Q: What does r²SCAN+D4+SOC give for a neutral Be interstitial in Sr2BeP2 [Cmc21] (30-atom cell, from the pure elements) (remark: doubtful: it includes the strain energy of another functional's geometry)?
A: The energy of formation is 1.47 eV.

Q: What does r2SCAN give for Nd2MoO6 [I41/acd] (at 300 K)?
A: The grain-interior phonon thermal conductivity parallel to a at 100 nm grain size is 3.2 W m-1 K-1, the b-axis κ_ph within one 100 nm crystallite is 3.2 W m-1 K-1 and the c-axis κ_ph within one 100 nm crystallite is 1.7 W m-1 K-1.

Task: estimate the r²SCAN+rVV10 result for monoclinic C18H18N2S2 [No. 9].
Answer: computed direct gap E_g^dir 3.01 eV

Task: estimate the r²SCAN+rVV10 result for orthorhombic CsAuNpS3 [No. 63].
Answer: ΔE_f -1.42 eV per atom

Task: estimate the r2SCAN result for tetragonal HfZrPt4Zn2 [No. 123].
Answer: Hf 5d orbital occupancy per atom 3.2, DOS-weighted average of E − E_F over occupied Hf 5d states -3.89 eV, Zr 4d orbital occupancy per atom 3.2, DOS-weighted average of E − E_F over occupied Zr 4d states -3.58 eV, Pt 5d orbital occupancy per atom 9.0 and DOS-weighted average of E − E_F over occupied Pt 5d states -4.40 eV

Q: What does r²SCAN+rVV10 with HSE06 band edges give for S-site F (F_S) in cubic RbPaS3 [No. 221] (in the growth that favours it most)?
A: The formation energy in the +1 charge state with the Fermi level at the valence band maximum is -0.84 eV and the formation energy in the 0 charge state with the Fermi level at the valence band maximum is 0.67 eV.

Q: What does r2SCAN give for orthorhombic Ga5N2P2As [No. 44]?
A: The longest P–X distance (X = first-shell neighbor) is 2.314 Å.

Task: estimate the r2SCAN result for hexagonal TaCrGe [No. 189].
Answer: Ta magnetic moment -0.28 μ_B and Cr magnetic moment 2.49 μ_B

Q: What does r²SCAN+rVV10 give for tetragonal Rb2PtI4 [No. 139]?
A: The computed direct gap E_g^dir is 1.62 eV and the computed energy gap including spin-orbit interaction is 1.38 eV.

Q: What does r²SCAN+rVV10 give for K4UNp3S8 [R-3m]?
A: The magnetization is 0.41 T and the spin polarization at the Fermi level is 100 %.

Q: What does r²SCAN+rVV10 give for Ni3S2(01-12) deposited on LaB6(111)?
A: The work of separation (WoS) is 1.62 J/m², the shortest interatomic distance across the interface is 1.94 Å and the work function of Ni3S2 minus that of LaB6 is 1.38 eV.

Q: What does r2SCAN give for tetragonal YPt3P [No. 99]?
A: The interband ε_2 at 3 eV is 12 and the interband ε_2 at 5 eV is 7.2.

Q: What does r2SCAN give for delafossite AgAlO2 [No. 166]?
A: The crystal density is 6.29 g/cc, the energy relative to competing phases is -59 meV per atom and the cohesive energy E_c is 5.22 eV per atom.

Task: estimate the r²SCAN+rVV10 result for triclinic TeSeF [No. 2].
Answer: perceptual lightness L* 69, CIELAB a* 0.00, b* 1 and CIE 1976 a,b chroma 1

Task: estimate the r²SCAN+rVV10 result for monoclinic TlHgInCl2 [No. 11].
Answer: energy above hull (E_hull) 98 meV per atom, cohesive energy E_c 2.49 eV per atom, crystal density 6.62 g/cc and formation energy per atom including spin-orbit coupling -0.769 eV per atom

Q: What does r2SCAN give for tetragonal Mg3AgAu4 [No. 123]?
A: The shear modulus is 23.2 GPa, the E-modulus is 64.7 GPa, the lateral contraction ratio ν is 0.39, the crystal density is 11.5 g/cc, the bulk modulus under hydrostatic loading is 99.4 GPa and the universal anisotropy is 12.

Q: What does r2SCAN give for hexagonal YNi4B [No. 191]?
A: The B_0 is 174 GPa.

Q: What does r²SCAN+rVV10 give for tetragonal YAgBi2 [No. 129]?
A: The density of states at the Fermi energy including spin-orbit interaction is 0.28 per eV per atom.

Q: What does vdW-DF2 give for rhombohedral La4Mg3Ga [No. 166] (at 3 GPa)?
A: The DOS near E_F (about ±0.2 eV) is 1.008 states/eV per atom.

Task: estimate the r2SCAN result for ThSi2-type BaGe2 [I41/amd].
Answer: Drude plasma frequency 2.73 eV, Fermi velocity v_F (rms) 4.60 ×10⁵ m/s, figure of merit ρ_0λ 32.3 ×10⁻¹⁶ Ω m², minimum unscreened plasma frequency 2.28 eV, maximum plasma frequency 2.94 eV and resistivity–mean free path product along the best axis 28.4 ×10⁻¹⁶ Ω m²

Task: estimate the r2SCAN result for orthorhombic Cu2O3 [No. 43].
Answer: ΔE_f -0.55 eV per atom

Q: What does r2SCAN give for orthorhombic DyMnB4 [No. 55]?
A: The Dy 5d contribution to N(E_F) in states per eV per Dy atom is 0.22, the Mn 3d contribution to N(E_F) in states per eV per Mn atom is 0.81 and the B 2p contribution to N(E_F) in states per eV per B atom is 0.11.

Q: What does r²SCAN+rVV10 give for cubic AgI [No. 216]?
A: The energy offset between the first and second valence bands is 0.00 eV.

Q: What does r2SCAN give for YNi2GeP [I4mm]?
A: The shear modulus is 74.5 GPa, the E-modulus is 190 GPa, the lateral contraction ratio ν is 0.28, the crystal density is 6.92 g/cc, the bulk modulus under hydrostatic loading is 142 GPa and the universal anisotropy is 0.26.

Task: estimate the HSE06 + SOC result for the GaN–In0.25Al0.75N heterointerface, (0001) orientation, at the in-plane lattice constant of GaN.
Answer: computed bandgap of GaN 3.223 eV and computed bandgap of In0.25Al0.75N 3.569 eV

Task: estimate the r2SCAN result for CuAlSiSe4 [I-4] (remark: doubtful).
Answer: CBM effective mass 0.28 m0

Task: estimate the r2SCAN result for tetragonal CuAu6Sb [No. 123].
Answer: ΔE_f 0.06 eV per atom

Q: What does r²SCAN, with independent particles give for hexagonal VPtAl [No. 194]?
A: The k (film, λ = 365 nm) is 2.39 and the film refractive index at 365 nm is 2.41.

Task: estimate the r2SCAN result for tetragonal ZnInAlS4 [No. 82].
Answer: highest polar longitudinal optical phonon frequency 475 cm-1

Task: estimate the PBEsol result for orthorhombic TaPd2 [No. 71].
Answer: softest optical mode frequency at q = 0 (negative if unstable) 121.8 cm-1, electron-phonon coupling parameter 0.420 and electron mean free path λ (300 K) 8.312 nm

Q: What does r²SCAN+rVV10 give for triclinic Ti2SiS5 [No. 2]?
A: The crystal density is 3.03 g/cc, the energy relative to competing phases is 68 meV per atom, the cohesive energy E_c is 5.01 eV per atom and the Fermi-level density of states is 0.16 per eV per atom.

Task: estimate the PBE0 result for monoclinic CsLiCuAgBr4 [No. 5].
Answer: B_0 8 GPa